DFT results

According to DFT (r2SCAN), Sr2Pd2In (space group C2/c) (at 300 K) has a frequency ω at which the normalized cumulative κ_L reaches 50% of 43 cm⁻¹ and a frequency ω at which the normalized cumulative κ_L reaches 90% of 97 cm⁻¹.